Ge4Te3S (R-3m), temperature: 600, bands: hse06, carriers: electrons, doping: 19 by perturbation theory (r²SCAN) => ion-clamped dielectric constant passed to AMSET 21.6
LaAlTiSnO6 (R3, #146) by r²SCANh => magnetic moment 0.00 μ_B/atom
Ag2MnCr2Se6 (C2/m, #12) by r²SCAN => electron effective mass along [100] 0.79 m_e, conduction-band effective mass along b 2.1 m_e, electron effective mass perpendicular to the ab plane 7.4 m_e
CaP4O11 (Cmce, #64), F_O, 8f site at (0, 0.13, 0.4), most favorable growth conditions for the defect by r²SCAN with HSE06 band edges => formation energy with the Fermi level at midgap 1.00 eV
HfTi3Mn4 (P4/mmm) by r²SCAN => site-projected magnetic moment of Hf -0.40 μB, site-projected magnetic moment of Mn 2.97 μB
Rb3Ac2BiS6 (C2/m, #12), V_S, 8j site at (0.23, 0.34, 0.71) by r²SCAN+rVV10 with HSE06 band edges => (+2/+1) charge transition level above the VBM 1.83 eV, (+2/+1) charge transition level below the CBM 1.93 eV, (+1/0) charge transition level above the VBM 1.97 eV, (+1/0) charge transition level below the CBM 1.79 eV
Mg2ZnSe2S (Cmc2_1, #36), p-type carriers by r²SCAN + SOC => thermopower at 900 K for a doping level of 1e+18 cm⁻³ 726 uV/K, thermopower at 900 K for a doping level of 1e+19 cm⁻³ 528 uV/K, thermopower at 900 K for a doping level of 1e+20 cm⁻³ 333 uV/K, thermopower at 900 K for a doping level of 1e+21 cm⁻³ 158 uV/K
CaIr2GaSi (I4mm, #107) by r²SCAN => magnetic moment 0.00 μ_B/atom
La2Cu2O2SeS (P4mm) by r²SCAN (remark: signs depend on the cell's orientation) => ionic contribution to the electro-optic coefficient r51 1.54 pm/V, ionic contribution to the electro-optic coefficient r33 0.65 pm/V, ionic contribution to the electro-optic coefficient r13 -0.04 pm/V
ZnGa2VO6 (C2/c, #15) by r²SCAN+U => heat of formation -2.12 eV/atom
C7H5MnNO5 (P2_1/c, #14) by r²SCAN+rVV10 => splitting between the top valence band and the next same-spin band 0.00 eV
Y2IrPt3Al4 (P-4m2, #115), neutral Pt_Ir, 40-site supercell by r²SCAN => DOS within ~0.4 eV of E_F 0.515 states/eV per atom
AlAs0.4375Sb0.5625/In0.625Ga0.375As on InP(001) by HSE06 + SOC => conduction-band edge of In0.625Ga0.375As above that of AlAs0.4375Sb0.5625 -0.974 eV, valence-band edge of AlAs0.4375Sb0.5625 above that of In0.625Ga0.375As 0.030 eV, theoretical bandgap of AlAs0.4375Sb0.5625 1.480 eV, theoretical bandgap of In0.625Ga0.375As 0.536 eV
Ir2PdGa3 (P4/mmm, #123) by GGA-PBEsol => in-plane ρλ product 14.37 10⁻¹⁶ Ω m², out-of-plane (c-axis) ρλ product 11.04 10⁻¹⁶ Ω m², ν_VRH 0.366, v_L (polycrystal) 4.577 km/s, isotropic aggregate V_S 2.105 km/s, elastic Debye temperature θ_D 293.1 K
Fe0.75Ti2.25AlC (Pm-3m, #221), random solid solution by r²SCAN => alloy formation energy relative to the end members 36.9 meV atom⁻¹, ΔH_mix/[x(1 − x)] 0.328 eV per shared site, density ρ 4.55 g cm⁻³, unit-cell volume increase over the Vegard value 1.4 %
RuSiP3O11 (R-3c, #167), temperature: 300 K by r²SCAN => lattice thermal conductivity along the a axis within a single 100 nm grain 3.2 W/(m·K), κ_L along b in a single 100 nm grain 3.2 W/(m·K), intragrain lattice thermal conductivity along c for a grain size of 100 nm 3.6 W/(m·K)